DFT results

When BeCdGe2P4 (I-4) is calculated with DFT (r2SCAN), the field gradient Vzz (P) is -7.76 ×10²¹ V/m² and the field gradient's asymmetry (P) is 0.85. When Zr4GaN2 (Cmcm) is calculated with DFT (r2SCAN), the field gradient Vzz (Ga) is 3.16 ×10²¹ V/m², the field gradient's asymmetry (Ga) is 0.19, the quadrupole coupling size (Ga) is 13.1 MHz, the highest NQR line (Ga) is 6.56 MHz, the field gradient Vzz (N) is -1.07 ×10²¹ V/m² and the field gradient's asymmetry (N) is 0.80.